Computed values

We ran DFT (r2SCAN) on Ba2Sr8Mg [C2/m] and found that its distance to the convex hull is 44 meV atom⁻¹, its cohesive energy (E_coh) is 1.81 eV/atom and its density is 2.78 g/cm3.
When Hf3NbPd2 [P4/mmm, tetragonal] is calculated with DFT (r2SCAN), the L* value is 80, the CIELAB a* is 1, the b* is 14 and the C* (CIELAB color) is 14.
When niobium monotelluride [P63/mmc, hexagonal] ((11-20) biaxial strain, ε = +2%) is calculated with DFT (r2SCAN), the lattice constant a is 4.587 Å, the c-axis length is 5.380 Å, the density is 7.627 g/cm3, the average nearest-neighbor distance ⟨d_NN⟩ is 2.813 Å, the shortest Nb–neighbor distance in the first coordination shell is 2.690 Å and the largest Nb–ligand distance in the first coordination shell is 2.970 Å.
When Zr4Cu3Ga [Pmm2, orthorhombic] is calculated with DFT (r2SCAN), the (ρλ)_max (worst transport axis) is 33.2 ×10⁻¹⁶ Ω m² and the spin polarization of the current is 6 %.
We ran r2SCAN+rVV10 on Al–La–O–N glass (29.6 at.% Al, 14.6 at.% La, 34.6 at.% O and 21.2 at.% N) (remark: a learned potential made the glass; this method failed its lab check; its conductivities tend to be low) and found that its Allen–Feldman κ at 100 K is 0.359 W/m·K, its Allen–Feldman κ at 150 K is 0.539 W/m·K, its Allen–Feldman κ at 200 K is 0.676 W/m·K, its Allen–Feldman κ at 250 K is 0.777 W/m·K, its Allen–Feldman κ at 400 K is 0.941 W/m·K and its Allen–Feldman κ at 500 K is 0.993 W/m·K.
When Tl5Br4F [I4/mmm, tetragonal] is calculated with r2SCAN + SOC, the magnitude of the valence-band spin splitting is 0.00 meV, the linear spin-splitting coefficient for holes is 0.00 eV Å, the spin-splitting energy ΔE (CB) is 0.00 meV and the spin-splitting parameter α of the conduction band is 0.00 eV Å.
When Ba2MnO3F [P4/nmm, tetragonal] is calculated with hybrid DFT (HSE06), the calculated E_g (direct) is 0.80 eV.
When AgRuF6 [F-43m, cubic] is calculated with DFT (r2SCAN), the mean atomic volume is 15.1 Å³/atom.
When Na2VBr4 [Cmmm, orthorhombic] is calculated with r2SCAN+U+rVV10, the hole effective mass along the c axis is 3.5 m0, the hole effective mass along b is 4.0 m0 and the a-axis hole mass m_h,a is 6.0 m0.
We ran r2SCAN with HSE06 band edges on a selenium-on-cadmium antisite in ordered Cd0.2Zn0.8Se [R3m, rhombohedral] (under the most favorable growth conditions for the defect) and found that its E_form (E_F at midgap) is 1.23 eV.
We ran r2SCAN+U on CoRuF6 [P1, triclinic] and found that its calculated E_g is 0.72 eV.
We ran rVV10 on orthorhombic lead hafnate [Pbam, orthorhombic] and found that its C33 is 252 GPa, its C44 is 71.3 GPa and its C66 is 79.1 GPa.
When CaLa3Pd12 [P4/mmm, tetragonal] is calculated with DFT (r2SCAN), the width of the energy range where the principal components of Re ε differ in sign is 0.00 eV and the ⟨ε_2^inter⟩ (800–2500 nm) is 4.0.
We ran DFT (r2SCAN) on SrCaZnP2 [Cmc21] and found that its splitting of the top two valence bands is 0.03 eV.
When Ba3Ag2Zn4 [C2/m] is calculated with DFT (r2SCAN), the width of the energy range where the principal components of Re ε differ in sign is 0.00 eV and the ⟨ε_2^inter⟩ (800–2500 nm) is 36.
When Nb2CSb MAX phase is calculated with DFT (PBEsol), the bulk elastic modulus is 190 GPa.
When Mn2TiO6 [P-31m] (at 300 K) is calculated with r2SCAN+U, the lattice contribution to the thermal conductivity along a within one grain of size 100 nm is 10 W/m·K, the lattice thermal conductivity along the b axis within a single 100 nm grain is 10 W/m·K and the κ_L along c in a single 100 nm grain is 9.3 W/m·K.
When B20 PtAl is calculated with DFT (r2SCAN), the mean Bader effective charge Q_B of Pt is -2.17 e and the mean Bader effective charge Q_B of Al is 2.17 e.
When LaIn6Bi [Cmmm, orthorhombic] is calculated with DFT (r2SCAN), the g(E_F) is 0.51 per eV per atom.
We ran DFT (r2SCAN) on MnCoAl2 [I4/mmm, tetragonal] and found that its ε′(633 nm) is 3.9 and its imaginary part of the dielectric constant at a wavelength of 633 nm is 31.
When Y3NiAl5 [P-62m, hexagonal] is calculated with DFT (r2SCAN), the modulus of elasticity in shear is 65.5 GPa, the elastic modulus is 157 GPa, the Poisson ratio is 0.20, the density is 4.24 g/cm3, the bulk modulus −V(∂P/∂V) is 86.9 GPa and the elastic anisotropy (universal index) is 0.41.
When an oxygen–indium divacancy (V_O–V_In) in bixbyite indium(III) oxide [Ia-3, cubic] is calculated with hybrid DFT (HSE06) (remark: the host may rearrange around v_In–v_O(+3); the host may rearrange around v_In(+1)), the pair binding energy for V_In^• + V_O^•• -> (V_In-V_O)^••• (positive = bound) is 0.83 eV.
We ran HSE06 + SOC on Ba3Sn2 [P43212, tetragonal] and found that its undoped electrical conductivity over relaxation time along the a axis at 600 K is 0.011 ×10¹⁸ per Ω m s and its undoped electrical conductivity over relaxation time along the a axis at 900 K is 0.15 ×10¹⁸ per Ω m s.
When the aluminum-silver pair (Al_Zn–Ag_Zn) in zinc blende ZnS is calculated with hybrid DFT (HSE06), the pair binding energy for Ag_Zn^× + Al_Zn^• -> (Ag_Zn-Al_Zn)^• (positive = bound) is 0.15 eV and the pair binding energy for Ag_Zn′ + Al_Zn^• -> (Ag_Zn-Al_Zn)^× (positive = bound) is 0.50 eV.
We ran r2SCAN+U+rVV10 on Bi2Sb3Te5 [Pm, monoclinic] and found that its density is 7.17 g/cm3, its signed distance to the hull of all other phases (positive above) is 41 meV atom⁻¹ and its density of states at the Fermi level is 0.34 per eV per atom.
We ran DFT (r2SCAN) on Y2RhGa3 [P63/mmc, hexagonal] and found that its formation energy from the elements is -0.80 eV/atom.
We ran PET-OMat-S (machine-learned potential) on Nb3Mo3PtAl [Pmm2, orthorhombic] and found that its lowest optical phonon frequency at Γ (imaginary shown as negative) is 100.1 cm⁻¹.
We ran DFT (r2SCAN) on SrRu2O6 [P63/mcm, hexagonal] (T/K = 600) and found that its lattice contribution to the thermal conductivity along a within one grain of size 100 nm is 3.6 W/m·K, its lattice thermal conductivity along the b axis within a single 100 nm grain is 3.6 W/m·K and its κ_L along c in a single 100 nm grain is 1.9 W/m·K.
When ordered BCl0.5Br2.5 [Pm, monoclinic] is calculated with PET-MAD-S 1.6+D3(BJ) (machine-learned potential) (remark: without LO-TO splitting), the highest Γ-point phonon frequency is 879 cm⁻¹.
When SrGa2SnO6 [R-3] is calculated with DFT (r2SCAN), the strongest IR peak position is 431 cm⁻¹, the I_IR of the strongest band is 2767 km/mol, the infrared intensity sum is 5855 km/mol and the highest polar LO phonon frequency is 649 cm⁻¹.
We ran r2SCAN+rVV10 on C8H20Cl4CuN2O4 [P21/c, monoclinic] and found that its mean atomic volume is 10.0 Å³/atom.
When RbK5Te3 [C2/c, monoclinic] is calculated with r2SCAN+rVV10, the electron occupation of the 4p subshell per rubidium atom is 6.0, the occupied Rb 4p band center relative to the valence band maximum is -10.67 eV, the electron occupation of the 3p subshell per potassium atom is 6.0, the occupied K 3p band center relative to the valence band maximum is -13.48 eV, the electron occupation of the 5s subshell per tellurium atom is 1.8 and the occupied Te 5s band center relative to the valence band maximum is -8.67 eV.